Computed values

With r2SCAN, we obtain for Sr₂Pt₅Ag₅ (space group Pmmm) a closest Pt–Pt contact distance of 2.72 angstrom, a first-neighbor distance r(Pt–Ag) of 2.75 angstrom, a closest Ag–Ag contact distance of 2.79 angstrom and a first-neighbor distance r(Sr–Ag) of 3.14 angstrom.

Calculations on RuPd₄Pt₅ (space group P4/mmm) with r2SCAN yield a net magnetization of 0.0 μB per atom.

Calculations on YInO₃ (yttrium indium oxide) (space group Pna2₁) (on the lattice of BiInO3) with PBEsol yield a wavenumber of the lowest-lying optical phonon at the Brillouin zone centre (negative if imaginary) of 87.66 1/cm, an average high-frequency dielectric constant of 4.875 and a mean long-wavelength refractive index of 2.208.

With HSE06, we obtain for Ca3Ge2Cl12 (space group C2/m) a theoretical direct band gap of 4.88 eV.